Simulation summary

[r2SCAN+U] SrCuTe2O6 (C2/c): Vzz(Sr) = -2.57 ×10²¹ V/m², EFG asymmetry (Sr) = 0.23, modulus of the strontium nuclear quadrupole coupling e²Qq/h = 18.9 MHz, position of the highest-frequency peak in the strontium NQR spectrum = 3.14 MHz, Vzz(Cu) = -7.67 ×10²¹ V/m², EFG asymmetry (Cu) = 0.09
[DFT-r2SCAN] Ti4O3NF4 (P4/mmm): net magnetization = 0.00 Bohr magnetons per atom
[DFT-PBEsol] AcHgO6I (P312), -1.5% biaxial strain in the (0001) plane: lowest ω_opt(Γ) (< 0 if imaginary) = -37.47 cm⁻¹, orientationally averaged electronic relative permittivity εr,∞ = 4.217, n∞ (orientational average) = 2.053, signed birefringence (nε − nω) = -0.128
[r2SCAN+rVV10] Ga3AsTe3 (Cm): formation energy per atom = -0.38 eV atom⁻¹
[DFT-HSE06] UAuRbTeSe2 (Cmcm): calculated smallest valence-to-conduction band separation at the same k-point = 1.48 eV
[DFT-r2SCAN] Mg6YCa2 (P6/mmm): Bader volume averaged over Ca sites = 17.6 Å3, Bader volume averaged over Y sites = 23.8 Å3, Bader volume averaged over Mg sites = 29.7 Å3
[DFT-HSE06] Eu2PI (R-3m): calculated E_gap = 0.70 eV
[r2SCAN+rVV10] ordered CaSe0.8S0.2 (Immm): mean Bader effective charge QB of Ca = 1.50 e, mean Bader effective charge QB of Se = -1.49 e, mean Bader effective charge QB of S = -1.53 e
[DFT-r2SCAN] Lu3CmS6 (P2_1/m): mean Bader effective charge QB of Lu = 2.00 e, average Bader charge of Cm = 1.88 e, mean Bader effective charge QB of S = -1.31 e
[r2SCAN+rVV10] ScPSe2S2 (P-1): incompressibility = 20 GPa
[DFT-r2SCAN] GaSc3S2 (Immm): reflectivity for light of wavelength 450 nm = 42 %, reflectivity for light of wavelength 550 nm = 46 %, reflectivity for light of wavelength 633 nm = 47 %, reflectivity for light of wavelength 650 nm = 48 %
[r2SCAN+U+rVV10] ScTe2 (Immm) (remark: without scattering by electrons; metallic, and in good metals electrons carry most of the heat; the lattice part leaves out scattering by electrons, so may be too high): electronic thermal conductivity at 300 K from the Wiedemann–Franz law (r2SCAN) = 18.00 W/m-K, BTE-calculated LTC along the a axis at 300 K using r2SCAN+U = 3.19 W/m-K, lattice contribution to the thermal conductivity along b at 300 K (Peierls–Boltzmann equation, r2SCAN with a Hubbard U correction) = 2.51 W/m-K, c-axis lattice thermal conductivity at 300 K from the Boltzmann transport equation with r2SCAN+U = 2.54 W/m-K, r2SCAN+U BTE mean phonon thermal conductivity at 300 K neglecting phonon-isotope scattering = 2.78 W/m-K, lattice thermal conductivity along the most conductive direction at 300 K (BTE, r2SCAN+U) = 3.19 W/m-K